Calculated properties

formula & symmetry & method & calculated band gap [eV] \\
\hline
trigonal Ti(CO3)2 & P-3, trigonal & HSE06 & 3.95 \\
triclinic La3Mg6Sb7O28 & P-1, triclinic & HSE06 & 3.09 \\